BaLu2O4 [Pnma], for T = 600 K
functional: r²SCAN
lattice thermal conductivity along the a axis within a single 100 nm grain: 2.1 W/(m K)
lattice thermal conductivity κL of an individual 100 nm crystallite along the b axis: 4.3 W/(m K)
phonon thermal conductivity in the c direction inside one 100 nm grain: 1.9 W/(m K)